First-principles data

r²SCAN+U run on NpTl2KBr6 (space group P21/c) finished: net magnetic moment μ = 0.4 μB per atom
DFT (r2SCAN) run on TiInMgS4 (space group Imma) finished: net magnetic moment μ = 0.0 μB per atom
DFT (r2SCAN) run on Ir2BaO6 (space group R3) finished: net magnetic moment μ = 0.0 μB per atom
DFT (r2SCAN) run on Sr2Ta2O5(SO4)2 (space group Cmce) finished: net magnetic moment μ = 0.0 μB per atom
r²SCAN+rVV10 run on WHgO4 (space group C2/c) finished: net magnetic moment μ = 0.0 μB per atom
r²SCAN+U+rVV10 run on K2NaVCl6 (space group Fm-3m) finished: net magnetic moment μ = 0.0 μB per atom
DFT (LDA) run on schreibersite (NiFe2P), (110) surface plane, film thickness 12.5 Å finished: net magnetic moment μ = 1.0 μB per atom
r²SCAN+U+rVV10 run on TiCs2I5 (space group I4mm) finished: net magnetic moment μ = 0.0 μB per atom